First-principles data

r2SCAN+U predicts that Sr3Cr2TiO9 (space group C2) (remark: without LO-TO splitting) has a highest-frequency Γ mode without LO–TO splitting of 815 cm⁻¹. r2SCAN with spin–orbit coupling gives Hf$_{4}$FeNi (space group I422) a m$_{L}$(Fe) with spins along the c direction of 0.028 μ_B and a m$_{L}$(Ni) with spins along the c direction of 0.025 μ_B. r²SCAN gives Na$_{2}$CeCrSe$_{4}$ (space group P2/m) a Ce magnetic moment of 0.84 μ_B and a Cr magnetic moment of 3.22 μ_B. GGA-PBEsol gives HfZr4Zn5 (space group P4/mmm) (+0.8% uniaxial strain along [100]) a V/N of 17.8 Å³ per atom. r²SCAN gives CaFeBN (space group P4/nmm) a Ca magnetic moment of -0.03 μ_B, a Fe magnetic moment of 2.28 μ_B and a B magnetic moment of -0.03 μ_B. r²SCAN gives SrReO$_{4}$Cl (space group C2/m) a mean net atomic charge of Sr from Bader analysis of 1.69 e, a mean net atomic charge of Re from Bader analysis of 2.97 e, a mean net atomic charge of O from Bader analysis of -0.97 e and a mean net atomic charge of Cl from Bader analysis of -0.80 e. r2SCAN+rVV10 gives Cs$_{2}$UO$_{2}$Br$_{4}$ (space group P2$_{1}$/c) (remark: without LO-TO splitting) a highest-frequency Γ mode without LO–TO splitting of 916 cm⁻¹. r2SCAN with HSE06 band edges gives a C substitutional on O in La$_{6}$MoO$_{12}$ (space group R$\bar{3}$) (site 18f at 0.04 0.18 0.89) a number of unpaired electrons per defect of charge +4 of 0.00, a number of unpaired electrons per defect of charge +3 of 1, a number of unpaired electrons per defect of charge +2 of 0.00, a number of unpaired electrons per defect of charge +1 of 1, a number of unpaired electrons per defect of charge 0 of 0.00 and a number of unpaired electrons per defect of charge -2 of 0.00. r²SCAN predicts that Sr$_{2}$PbSnO$_{6}$ (space group P2$_{1}$/c) (at 4 GPa) has a softest optical mode frequency at q = 0 (negative if unstable) of 85.62 cm⁻¹. r2SCAN+rVV10 gives C$_{6}$H$_{11}$BrO$_{2}$ (space group P2$_{1}$/c) a calculated smallest direct band-gap energy E$_{g}$,dir of 5.49 eV. HSE predicts that Ta$_{4}$Nb$_{3}$ (space group R$\bar{3}$m) has a ΔE$_{f}$ of 0.00 eV atom⁻¹. r²SCAN predicts that La$_{21}$Mn$_{8}$Si$_{7}$C$_{12}$ (space group Fm$\bar{3}$m) has a magnetic polarization J of 0.13 T and a spin polarisation at the Fermi level of -34 %.